{"compound": "hexagonal BaTiAs₂", "space_group": "P6₃/mmc", "method": "PET-OMat-S (machine-learned potential)", "elastic constant C44 [GPa]": 46.82, "Poisson's ratio (Hill average)": 0.276, "longitudinal speed of sound in a polycrystal [km/s]": 4.318, "transverse speed of sound in a polycrystal [km/s]": 2.402, "elastic Debye temperature [K]": 272.0}
{"compound": "hexagonal LiMg₄Os₂H₁₃", "space_group": "P6₃/mmc", "method": "r2SCAN meta-GGA", "strongest infrared line [cm-1]": 1835, "strongest infrared line's intensity [km/mol]": 4066, "total infrared intensity [km/mol]": 12907, "highest polar longitudinal frequency [cm-1]": 2099}